Computed values

- intermetallic NiPd (#166): r2SCAN meta-GGA bulk modulus B0 194 GPa
- cubic ScAs(100) on top of tetragonal Cu2S(101): r2SCAN+rVV10 smallest cross-interface atomic separation 2.33 Å, interfacial dipole energy -0.513 eV
- BaH(OH) (#129): r2SCAN meta-GGA valence-band hole effective mass within the ab plane 5.1 m₀, c-axis hole effective mass 8.0 m₀
- β-GaO(OH), p-type carriers: HSE06+SOC Seebeck coefficient S at T = 600 K and doping concentration 1e+18 cm⁻³ 806 uV/K, Seebeck coefficient S at T = 600 K and doping concentration 1e+19 cm⁻³ 608 uV/K, Seebeck coefficient S at T = 600 K and doping concentration 1e+20 cm⁻³ 410 uV/K, Seebeck coefficient S at T = 600 K and doping concentration 1e+21 cm⁻³ 222 uV/K
- defect chalcopyrite ZnGa2S4 (I-4), at 600 K: r2SCAN meta-GGA 50% quantile of the κL-weighted phonon frequency distribution for a 100 nm grain size 61 cm-1, 90% quantile of the κL-weighted phonon frequency distribution for a 100 nm grain size 99 cm-1
- ZnCo2O4 (Fd-3m): r2SCAN meta-GGA formation enthalpy -1.50 eV per atom
- Cs2RbIrO6 (cesium rubidium iridium oxide) (#225): HSEsol calculated Eg 1.38 eV
- NiGaCrO4 (nickel gallium chromium oxide) (#74): r2SCAN+U magnitude of the Ga quadrupole coupling constant 6.47 MHz, maximum gallium nuclear quadrupole resonance (NQR) frequency 3.59 MHz, electric field gradient (EFG) Vzz at chromium nuclei -2.23 ×10²¹ V/m², Cr quadrupolar asymmetry parameter ηQ 0.19, magnitude of the Cr quadrupole coupling constant 8.08 MHz, maximum chromium nuclear quadrupole resonance (NQR) frequency 4.07 MHz
- intermetallic Ta2Co (#140), -2% (110) biaxial strain: GGA-PBEsol (remark: doubtful: the average over energy may be far from the value at the Fermi level itself, and can even change the other way) D(E) averaged from about 0.2 eV below to about 0.2 eV above EF 0.821 states/eV per atom
- a-Si13.4Al13.1Y10.8O62.7: r2SCAN+rVV10 (remark: a learned potential made the glass) harmonic specific heat at 100 K 0.224 kJ/(kg K), harmonic specific heat at 150 K 0.353 kJ/(kg K), harmonic specific heat at 200 K 0.460 kJ/(kg K), harmonic specific heat at 250 K 0.545 kJ/(kg K), harmonic specific heat at 300 K 0.613 kJ/(kg K), harmonic specific heat at 400 K 0.710 kJ/(kg K)
- L21 Ni2CuSb, neutral Cu_Ni defect, 32-atom supercell: r2SCAN meta-GGA D(E) averaged from about 0.4 eV below to about 0.4 eV above EF 0.462 states/eV per atom
- NaNdS2 (sodium neodymium sulfide) (#166), electrons in the conduction band: HSE06 hybrid DFT (S²σ/τ)_max at T = 300 K 12 ×10¹⁰ W/(m K² s), (S²σ/τ)_max at T = 600 K 32 ×10¹⁰ W/(m K² s), (S²σ/τ)_max at T = 900 K 58 ×10¹⁰ W/(m K² s)
- intermetallic DyCuSn (#186), p-type carriers: HSE06 hybrid DFT (S²σ/τ)_max at T = 300 K 0.055 ×10¹⁰ W/(m K² s), (S²σ/τ)_max at T = 600 K 0.25 ×10¹⁰ W/(m K² s), (S²σ/τ)_max at T = 900 K 0.48 ×10¹⁰ W/(m K² s)
- YCuSb2 (yttrium copper antimonide) (#129): r2SCAN meta-GGA superconducting pairing gap 0.042 meV, London penetration depth λL 46 nm, coherence length in the superconducting state 3000 nm, electronic specific heat coefficient γ including electron-phonon enhancement 4.3 mJ/(K² mol of formula units), electronic density of states N(EF) for both spin directions 0.32 per eV per atom, free-carrier plasma frequency 5.1 eV
- intermetallic Sc4Tc3Ni (#229), spin-orbit: if heavy: isotropic Eliashberg theory in r2SCAN superconducting transition temperature from isotropic Eliashberg theory 12.9 K
- Y5PdAu4 (P4/mmm): r2SCAN meta-GGA worst-axis resistivity scaling figure of merit ρ0 × λ 20.7 ×10⁻¹⁶ Ω m²
- Y3ScGa12 (P4/mmm): r2SCAN meta-GGA N_4d(EF) of Y in states/(eV·Y atom) 0.46, N_3d(EF) of Sc in states/(eV·Sc atom) 0.60, N_4s(EF) of Ga in states/(eV·Ga atom) 0.12, N_4p(EF) of Ga in states/(eV·Ga atom) 0.27
- LaY5Se6 (lanthanum yttrium selenide) (#12): r2SCAN meta-GGA electric field gradient (EFG) Vzz at lanthanum nuclei -0.76 ×10²¹ V/m², La quadrupolar asymmetry parameter ηQ 0.04, magnitude of the La quadrupole coupling constant 3.80 MHz, maximum lanthanum nuclear quadrupole resonance (NQR) frequency 0.814 MHz
- Ba2CaGaTe5 (Cmc21): r2SCAN+rVV10 occupation n_5p per Ba atom 6.0, centroid of the occupied Ba 5p PDOS (E_VBM = 0) -12.94 eV, occupation n_4s per Ga atom 1.2, centroid of the occupied Ga 4s PDOS (E_VBM = 0) -6.84 eV, occupation n_4p per Ga atom 2.0, occupation n_5s per Te atom 1.8
- intermetallic Li6AgCd2(21-31) surface (#166): r2SCAN meta-GGA surface energy σ 0.65 J/m2
- BaLa3Pd (Pm-3m), on the lattice of BaSr3Pd: WC D(E) averaged from about 0.2 eV below to about 0.2 eV above EF 2.477 states/eV per atom
- KMo3Se3 (potassium molybdenum selenide) (#176), p-type carriers: HSE06+SOC Seebeck coefficient S at T = 900 K and doping concentration 1e+18 cm⁻³ -4 uV/K, Seebeck coefficient S at T = 900 K and doping concentration 1e+19 cm⁻³ -4 uV/K, Seebeck coefficient S at T = 900 K and doping concentration 1e+20 cm⁻³ -6 uV/K
- SrCo3(CO3)4 (#146): HSE06 hybrid DFT calculated lowest direct bandgap 4.68 eV
- intermetallic ErMn12 (#119): r2SCAN meta-GGA optical dielectric constant (real part, 633 nm) 2.1, ε″(633 nm) 17